{"formula": "SrCa₃Mn₂O₈", "sg": "No. 99", "xc": "r2SCAN+U", "unit cell volume [Å³]": 165.8, "number of formula units Z": 1}